DFT results

Q: What does DFT-r2SCAN give for CdHgTe2 in I-42d?
A: The minimum optical phonon frequency ω_min at the Γ point (imaginary modes negative) is 21.68 1/cm, the Gruneisen gamma at 300 K is 0.615, the Cp(300 K) is 98.12 J/(mol K) and the S_298.15 is 204.40 J/(mol K).

Task: estimate the PET-OMAD-S (machine-learned potential) result for NiAs-type cobalt monoantimonide (CoSb) in P63/mmc, No. 194.
Answer: minimum optical phonon frequency ω_min at the Γ point (imaginary modes negative) 156.5 1/cm, average linear CTE at 300 K 9.287 ×10⁻⁶ K⁻¹, CTE perpendicular to c at 300 K 6.170 ×10⁻⁶ K⁻¹, αc at 300 K 15.52 ×10⁻⁶ K⁻¹, Gruneisen gamma at 300 K 1.582 and Cp(300 K) 47.64 J/(mol K)
When it is measured, the linear thermal expansion coefficient is 12.5 10⁻⁶/K (300 K) and the heat capacity is 51.2 J/(mol K) (290 to 373 K, mean over 17-100 C).

Task: estimate the PET-OMAD-S (machine-learned potential) result for Mo1 Pt1 in P4/mmm, No. 123.
Answer: minimum optical phonon frequency ω_min at the Γ point (imaginary modes negative) 134.9 1/cm, average linear CTE at 300 K 8.009 ×10⁻⁶ K⁻¹, CTE perpendicular to c at 300 K 12.02 ×10⁻⁶ K⁻¹, αc at 300 K -0.007 ×10⁻⁶ K⁻¹, Gruneisen gamma at 300 K 2.564 and Cp(300 K) 48.52 J/(mol K)

Q: What does DFT-PBEsol give for Pt2CuAl in I4/mmm?
A: The minimum optical phonon frequency ω_min at the Γ point (imaginary modes negative) is 96.51 1/cm, the average linear CTE at 300 K is 9.604 ×10⁻⁶ K⁻¹, the Gruneisen gamma at 300 K is 2.226, the Cp(300 K) is 95.92 J/(mol K) and the S_298.15 is 135.44 J/(mol K).